Calculated properties

Calculations on ZnAg2SiSSe3 (Cm) with LDA yield an electron effective mass of 0.10 m0. With r2SCAN, we obtain for Sc5GeTe4 (I4/m) a K0 of 65 GPa. Calculations on Mn3Cd2O8 (C2/m) with r2SCAN+U yield an energy above the hull (EAH) of 0.0 meV per atom and a ρ_calc of 5.86 g/cm3. Calculations on a F-for-O substitution in Rb2OHBr (P21/m) (at the chemical potential limit most favorable to the defect) with r2SCAN+rVV10 with HSE06 band edges yield a formation energy at the VBM for charge state 0 of 3.15 eV and a formation energy at the VBM for charge state -1 of 6.64 eV. With r2SCAN+U, we obtain for MnFe(PO4)2 (Pmc21) a minimum phosphorus–oxygen bond distance d_min of 1.51 Å, a minimum manganese–oxygen bond distance d_min of 1.86 Å and a minimum iron–oxygen bond distance d_min of 1.92 Å. With r2SCAN+U, we obtain for HoCu3Mn4O12 (Im-3) (remark: metallic, and in good metals electrons carry most of the heat) a Pugh ratio (K/G) of 2.04, a longitudinal sound velocity of 7.41 km s⁻¹, a transverse sound velocity of 4.03 km s⁻¹, an average acoustic velocity of 4.50 km s⁻¹, a Debye temperature TD of 632 K and a minimum phonon thermal conductivity of 1.9 W/(m K). With r2SCAN shifted to the HSE06 gap, we obtain for BiY2SbO8 (Cmmm) a na(589 nm) of 2.17, a refractive index for 589 nm light polarised parallel to the b-axis of 2.02 and a refractive index for 589 nm light polarised parallel to the c-axis of 2.17. Calculations on Hg3AsSe4I (P63mc) with r2SCAN+rVV10 and r2SCAN yield a ν of the strongest IR band of 135 cm^-1, a band strength A of the most intense IR absorption of 405 km/mol, a ΣI_IR of 1127 km/mol and a highest polar longitudinal optical phonon frequency of 273 cm^-1. Calculations on GaHf3C (Pm-3m) with PBEsol yield a K0 of 161 GPa. Calculations on pyrite-type CdO2 with r2SCAN yield a maximum phonon frequency of 874 cm^-1, a centroid of the phonon DOS of 312 cm^-1, a θD (from mean phonon frequency) of 598 K, a max. phononic bandgap width of 466 cm^-1, a zero-point vibrational energy of 58.0 meV per atom and a constant-volume specific heat (Cv, 298 K) of 0.419 J/g·K. With LDA, we obtain for Li3H3I2ClBr3 (Cm) an electron effective mass of 0.36 m0. With r2SCAN+rVV10, we obtain for BiY4As2Te (P2/m) a product of resistivity and electron mean free path along the least favourable axis of 32.3 ×10⁻¹⁶ Ω m².